Formula, Space group, Functional, Result
orthorhombic LaCu6Al5, No. 70, r²SCAN, electric field gradient V_zz at La 4.35 ×10²¹ V/m²; EFG asymmetry parameter η at the La site 0.16; magnitude of e²qQ/h at the La site 21.6 MHz; highest nuclear quadrupole resonance frequency of lanthanum 4.63 MHz
Sc5Zr3N8, R-3m, r²SCAN, total magnetic moment per atom 0.0 μ_B/atom